Simulation summary

compound	symmetry	theory	plasma energy ħω_p [eV]	r.m.s. Fermi speed [×10⁵ m/s]	electrical resistivity times electron MFP [×10⁻¹⁶ Ω m²]	min. plasma freq. [eV]	maximum plasma frequency [eV]	ρ$_{0λ}$ along the best axis [×10⁻¹⁶ Ω m²]
W3MnIr4	I4/mmm	DFT (r2SCAN)	4.26	4.64	14.5	3.30	4.66	12.2